{"compound": "BaMgRu2O8", "space_group": "I-4", "method": "HSE", "remark": "another spin order may be lower", "net moment [μB/formula unit]": 2.00}
{"compound": "GdThTe4", "space_group": "Imm2", "method": "r2SCAN+rVV10", "net moment [μB/formula unit]": 0.00}
{"compound": "KMgAs", "space_group": "P4/nmm", "method": "r²SCAN", "net moment [μB/formula unit]": 0.00}
{"compound": "LiTaO3", "space_group": "Pnna", "method": "r²SCAN", "net moment [μB/formula unit]": 0.00}
{"compound": "Fe2CoMn3", "space_group": "P2/m", "method": "v2-sregTM", "net moment [μB/formula unit]": 0.00}
{"compound": "CaMoO3", "space_group": "Pnma", "method": "r2SCAN+U", "net moment [μB/formula unit]": 0.00}
{"compound": "CsCu3Se2", "space_group": "C2/m", "method": "r2SCAN+rVV10", "net moment [μB/formula unit]": 0.00}
{"compound": "Ba2GeTe2Se2", "space_group": "P2_1/m", "method": "r2SCAN+rVV10", "net moment [μB/formula unit]": 0.00}
{"compound": "K2SnO3", "space_group": "Pnma", "method": "r²SCAN", "net moment [μB/formula unit]": 0.00}
{"compound": "LuCrF5", "space_group": "P4/mmm", "method": "r²SCAN", "net moment [μB/formula unit]": 0.00}
{"compound": "ScZr2B6", "space_group": "P6/mmm", "method": "r²SCAN", "net moment [μB/formula unit]": 0.00}
{"compound": "PoO2", "space_group": "Fm-3m", "method": "r²SCAN", "net moment [μB/formula unit]": 0.00}
{"compound": "CaBe2N2", "space_group": "Pnma", "method": "r²SCAN", "net moment [μB/formula unit]": 0.00}
{"compound": "Re3Mn", "space_group": "P6_3/mmc", "method": "r²SCAN", "net moment [μB/formula unit]": 0.00}
{"compound": "BaRhAl4", "space_group": "Pmma", "method": "r²SCAN", "net moment [μB/formula unit]": 0.00}
{"compound": "BaCu2O4", "space_group": "Fmmm", "method": "r2SCAN+U", "net moment [μB/formula unit]": 0.00}
{"compound": "ScTiFe4", "space_group": "F-43m", "method": "r²SCAN", "remark": "doubtful", "net moment [μB/formula unit]": 6.82}
{"compound": "SbB5O8F2", "space_group": "Cmc21", "method": "r²SCAN", "net moment [μB/formula unit]": 0.00}
{"compound": "Mn3Al", "space_group": "I4/mmm", "method": "GGA-PBEsol", "net moment [μB/formula unit]": 1.35}
{"compound": "ScRuGe", "space_group": "P-62m", "method": "r²SCAN", "net moment [μB/formula unit]": 0.00}
{"compound": "PtIrF8", "space_group": "C2", "method": "GGA-PBE", "net moment [μB/formula unit]": 1.0}
{"compound": "HgNbO3", "space_group": "P-1", "method": "r2SCAN+D4", "net moment [μB/formula unit]": 0.00}
{"compound": "V2Co3RhGa2", "space_group": "P-4m2", "method": "GGA-PBE", "net moment [μB/formula unit]": 4.0}
{"compound": "LiYMgSb2", "space_group": "P3m1", "method": "r²SCAN", "net moment [μB/formula unit]": 0.00}